SrRuPdSn2 (P4/nmm) | r2SCAN | energy above hull 71 meV/atom | cohesive energy 4.24 eV/atom | states at Fermi level 0.54 per eV per atom | unenhanced Sommerfeld coefficient 6.30 mJ/(mol K²) | density 7.73 g/cm³ | formation energy with spin-orbit coupling -0.500 eV/atom
Cr3 Rh7 (C2/m) | r2SCAN | energy above hull 11 meV/atom | cohesive energy 5.00 eV/atom | states at Fermi level 0.90 per eV per atom | unenhanced Sommerfeld coefficient 21.1 mJ/(mol K²) | density 10.72 g/cm³
Fe3Si (Pm-3n) | r2SCAN | energy above hull 0.0 meV/atom | cohesive energy 4.88 eV/atom | states at Fermi level 0.39 per eV per atom | unenhanced Sommerfeld coefficient 3.72 mJ/(mol K²) | density 6.99 g/cm³; vs measured: Fe3Si (Fm-3m): density = 7.191 g/cm³ (single crystal, 293 K)
C1 Co1 Mg1 Ni2 (P4/mmm) | r2SCAN | energy above hull 39 meV/atom | cohesive energy 4.74 eV/atom | states at Fermi level 0.46 per eV per atom | unenhanced Sommerfeld coefficient 5.45 mJ/(mol K²) | density 6.49 g/cm³
Au1 Cr2 Pd9 (P4/mmm) | r2SCAN | energy above hull 1 meV/atom | cohesive energy 4.07 eV/atom | states at Fermi level 1.40 per eV per atom | unenhanced Sommerfeld coefficient 39.7 mJ/(mol K²) | density 11.61 g/cm³ | formation energy with spin-orbit coupling -0.130 eV/atom
In1 Pt4 Y1 (F-43m) | r2SCAN | energy above hull 42 meV/atom | cohesive energy 5.74 eV/atom | states at Fermi level 0.59 per eV per atom | unenhanced Sommerfeld coefficient 8.28 mJ/(mol K²) | density 14.96 g/cm³ | formation energy with spin-orbit coupling -0.845 eV/atom
Ir4 La3 Mg7 (C2/m) | r2SCAN | energy above hull 35 meV/atom | cohesive energy 4.23 eV/atom | states at Fermi level 0.39 per eV per atom | unenhanced Sommerfeld coefficient 13.0 mJ/(mol K²) | density 7.46 g/cm³ | formation energy with spin-orbit coupling -0.473 eV/atom
AgAl (P-6m2) | r2SCAN | energy above hull 22 meV/atom | cohesive energy 3.25 eV/atom | states at Fermi level 0.22 per eV per atom | unenhanced Sommerfeld coefficient 1.02 mJ/(mol K²) | density 6.82 g/cm³